First-principles data

Within r²SCAN, KGaGeS₄ (space group I4̄, #82) is found to have a unit-cell edge length a of 6.602 Å, a c-axis length of 8.332 Å, a theoretical density of 2.832 g/cc, a mean distance to the closest neighbouring atom of 2.360 Å and an average nearest-neighbor distance around S (CN = 2) of 2.263 Å.
Mn₂SnO₄ (space group Imma, #74) (T = 300 K) was studied in r2SCAN+U, where its frequency ω at which the normalized cumulative κ_L of 100 nm grains reaches 50% equals 80 cm-1 and its frequency ω at which the normalized cumulative κ_L of 100 nm grains reaches 90% equals 219 cm-1.
CsMnScSe3 (space group Cmcm) was studied in r2SCAN+rVV10, where its maximum spin moment within an atomic sphere equals 4.05 Bohr magnetons.
Within r2SCAN+rVV10, CaCeAs₂ (space group R3̄m, #166) is found to have an occupied As 4p band center relative to the valence band maximum of -1.26 eV.
KNaSmNbO₅ (space group P4/nmm, #129) was studied in r²SCAN, where its electron Fröhlich coupling constant equals 3.49, its electron polaron stabilization energy equals 190 meV, its e⁻ polaron eff. mass equals 1.8 m_0, its Frohlich coupling strength for holes equals 5.87 and its average ħω_LO equals 52 meV.
ThBi₂ (space group P4/nmm, #129) was studied in r2SCAN+rVV10, where its centre of gravity of the occupied Bi 6p states with respect to the Fermi energy equals -2.29 eV.
Within revTPSS, K (space group Im3̄m, #229) (remark: from a calculation that gave no moduli) is found to have a C44 of 2.6 GPa and a C66 of 2.6 GPa. Measurements on it find a C44 of 1.88 GPa (cubic, single crystal, 295 K).
F on S's site in AcBi3S6 (space group P21/m) (site 2e at 0.57 0.25 0.9, in the growth that favours it most) was studied in r2SCAN+rVV10 with HSE06 band edges (remark: further charges may be stable), where its defect formation energy E^f for a mid-gap Fermi level equals 0.98 eV.
TiTcPtAl (space group F-43m) was studied in PBEsol, where its heat of formation equals -0.85 eV per atom.
La₃Zr₂TaN₆ (space group C2/m, #12) was studied in r²SCAN, where its theoretical E_gap equals 0.00 eV.
Within r²SCAN, elpasolite K₂LiAlH₆ ((001) plane strained biaxially by -0.8%) is found to have a lowest zone-center optical phonon frequency (negative if imaginary) of 154.5 cm-1, an orientationally averaged electronic relative permittivity ε_r,∞ of 3.271, a directionally averaged long-wavelength refractive index of 1.809 and a double refraction (n_e − n_o) of 0.007.
Within HSE06, YRu₂CP (space group Cmcm, #63) is found to have a theoretical E_gap of 0.00 eV.
Within r2SCAN with HSE06 band edges, Mg vacancy in Sr2MgMoO6 (space group I4/m) (remark: further charges may be stable) is found to have a transition level (+4/+2) above E_v of 1.17 eV, a transition level (+4/+2) below E_c of 2.37 eV and a transition level (+2/-2) below E_c of 2.23 eV.
Within HSE06, Sc₂HfInC (space group P4/mmm, #123) (+0.5% [110] uniaxial strain) is found to have an atomic volume of 18.5 Å³ per atom.
Sc₃Ru₂Fe (space group P4/mmm, #123) was studied in HISS, where its theoretical E_gap equals 0.00 eV.
Zr₃PdPtAuZn₃ (space group P6̄, #174) was studied in r²SCAN, where its principal EFG component V_zz at the Zr site equals 3.33 ×10²¹ V/m², its EFG asymmetry (Zr) equals 0.66, its absolute value of the nuclear quadrupole coupling constant of zirconium equals 14.2 MHz, its maximum zirconium nuclear quadrupole resonance (NQR) frequency equals 3.97 MHz, its principal EFG component V_zz at the Pd site equals 14.1 ×10²¹ V/m² and its EFG asymmetry (Pd) equals 0.00.
RaNiC₂ (space group P4₁22, #91) was studied in r2SCAN+rVV10, where its theoretical E_gap equals 0.00 eV.
Cs₈Au₃Br₄F (space group R3̄m, #166) was studied in r2SCAN+rVV10, where its principal EFG component V_zz at the F site equals 0.037 ×10²¹ V/m² and its EFG asymmetry (F) equals 0.01.
Cu at an interstitial site (Cuᵢ) in PdSeO₃ (space group P2₁/m, #11) was studied in r2SCAN+rVV10 with HSE06 band edges (remark: further charges may be stable), where its unpaired-spin count for q = +1 equals 0.00 and its unpaired-spin count for q = 0 equals 1.
Within r²SCAN, Na₃TcF₈ (space group Pm3̄m, #221) is found to have a total magnetic moment per atom of 0.00 Bohr magnetons per atom.
Within r²SCAN, NaSr₂ReO₆ (space group P2₁/c, #14) is found to have a principal EFG component V_zz at the Na site of -0.36 ×10²¹ V/m², an EFG asymmetry (Na) of 0.74, an absolute value of the nuclear quadrupole coupling constant of sodium of 0.909 MHz, a maximum sodium nuclear quadrupole resonance (NQR) frequency of 0.495 MHz, a principal EFG component V_zz at the Sr site of -4.03 ×10²¹ V/m² and an EFG asymmetry (Sr) of 0.28.
Within r2SCAN+U+rVV10, Cr₃SCl₇ (space group P3m1, #156) is found to have a 300 K effective density of valence-band states N_V of 2.9e+20 per cm³, a splitting between the top valence band and the next same-spin band of 0.22 eV and an energy distance to the opposite-spin VBM of 0.46 eV.
LaFeRuGe2 (space group I-4m2) was studied in r²SCAN, where its theoretical E_gap equals 0.00 eV.
Within r2SCAN+rVV10, CsEuAsS₃ (space group P2₁/c, #14) is found to have a shear modulus of elasticity of 12.6 GPa, an elastic modulus of 32.6 GPa, a Poisson's ratio of 0.29, a theoretical density of 4.54 g/cc, a bulk modulus (K) of 25.7 GPa and an elastic anisotropy (universal index) of 0.58.